Simulation summary

Crystal  Space group  System  Method  Remark  Formation energy with Fermi level in mid gap [eV]
calcium metagermanate perovskite  Pnma  chlorine incorporated on the oxygen sublattice (ClO), Wyckoff 4c, x = 0.49, y = 0.25, z = 0.57, in the chemical potential limit that most favors the defect  r2SCAN with HSE06 band edges  further charges may be stable  2.58